crystal & symmetry & system & functional & remark & result \\
\hline
SrYPt2 & Pmn21 & - & DFT (r2SCAN) & - & EFG V_zz (Sr) -4.27 ×10²¹ V/m²; EFG asymmetry parameter η at the Sr site 0.34; abs(C_Q) for Sr 31.5 MHz; max. NQR freq. (Sr) 5.20 MHz; EFG V_zz (Y) 4.48 ×10²¹ V/m²; EFG asymmetry parameter η at the Y site 0.50 \\
Ba19In9N9 & C2/m, monoclinic & neutral vacancy on the N sublattice (V_N), μ_N at the N-rich limit & DFT (r2SCAN) & - & formation energy E_f 0.46 eV \\
Sr2GaAlSe5 & Cmc21, orthorhombic & 300 K & r²SCAN+rVV10 & - & median mean free path Λ of thermal energy carriers 8.6 nm; κ-weighted median phonon speed 1.8 km s⁻¹; median relaxation time τ of the heat carriers 5.0 ps \\
Cu2InAlS2Se2(100) surface & C2, monoclinic & 13.8-Å-thick slab & MACE-MPA-0 (machine-learned potential) & - & specific surface energy 0.76 J/m^2 \\
BaY3Pd & Pm-3m, cubic & - & PET-OMAD-S (machine-learned potential) & without LO-TO splitting & highest Γ-point phonon frequency 195 1/cm \\
YCuO3 & Pbcm, orthorhombic & - & DFT (r2SCAN) & - & mean Y Bader volume 12.0 Å³; mean Cu Bader volume 10.6 Å³; mean O Bader volume 12.6 Å³ \\
ScIrCl6 & C2, monoclinic & - & r²SCAN+rVV10 & - & avg. Bader charge (Sc) 2.01 e; avg. Bader charge (Ir) 1.03 e; avg. Bader charge (Cl) -0.51 e \\
TaPt3Se8 & P-3m1, trigonal & S substitutional on Se (S_Se) (site 2 of 4), on 1 of 24 sublattice sites & OFR2 & - & electronic density of states near the Fermi level (within about 0.4 eV) 0.244 states/eV per atom \\
Ba2SnOF6 & Cc, monoclinic & - & DFT (r2SCAN) & - & NLO coefficient d_powder 0.30 pm/V; largest second-harmonic generation d coefficient for all-parallel polarisations 0.48 pm/V; Miller's delta 0.087 pm/V \\
Sr2NiGe & R3m & neutral Ni-on-Ge antisite, 28-atom cell, from the pure elements & optPBE-vdW & doubtful: it includes the strain energy of another functional's geometry & formation energy E_f 1.19 eV \\
ZnTa2O6(110) surface & P42/mnm, tetragonal & terminated by 2 O, with O beneath, from the bulk band edges & hybrid DFT (HSE06) & - & surface ionisation energy 8.42 eV \\
Rb2CsNbO4 & I-42m, tetragonal & - & hybrid DFT (HSE06) & - & compression modulus 27 GPa \\
PuAlSiH & P-6m2, hexagonal & - & DFT (r2SCAN) & - & D(E_F) 0.074 per eV per atom \\
MgCdGe2As4 & I-4, tetragonal & - & r²SCAN and r²SCAN+rVV10 & - & highest linear electro-optical (Pockels) coefficient 5.19 pm/V; maximum n³r 207 pm/V; largest electro-optic n³r normalised to the permittivity along the field 15.0 pm/V \\
Cs4RuO4 & C2/m, monoclinic & - & r²SCAN+rVV10 & - & formation enthalpy -1.42 eV per atom \\
orthorhombic AgAlO2 & - & N substitutional on O (N_O), site at 0.12 0.17 0.44, multiplicity 4, Wyckoff letter a & r²SCAN with HSE06 band edges & - & ZPL position for hole capture by a center of charge -1 2.01 eV; Franck–Condon relaxation energy on hole trapping by the -1 charge state 0.49 eV; avg. phonon energy (h⁺ capture at q = -1) 58 meV; lower bound on the HR factor for hole capture at charge -1 8.4; classical activation energy for non-radiative capture of a hole by the defect with charge -1 1.18 eV; luminescence band maximum for radiative capture of a hole by the defect with charge -1 1.52 eV \\